Simulation summary

Formula  Symmetry  Functional  Total magnetic moment [μB/formula unit]
PtC₄O₂N₂H₁₀Cl₂  P-1  r2SCAN+rVV10  0.00